When RhTa3Zr2 (No. 194) is calculated with r²SCAN, the wavelength (dip in reflectance) is 410 nm and the reflectance (dip in reflectance) is 47 %.
When RuTaTi2 (No. 123) is calculated with r²SCAN, the wavelength (dip in reflectance) is 570 nm and the reflectance (dip in reflectance) is 53 %.
We ran r²SCAN on AlZr6P2 (No. 189) and found that its wavelength (dip in reflectance) is 460 nm and its reflectance (dip in reflectance) is 43 %.
We ran r²SCAN on WPd2Pt (P4mm) and found that its wavelength (dip in reflectance) is 600 nm and its reflectance (dip in reflectance) is 60 %.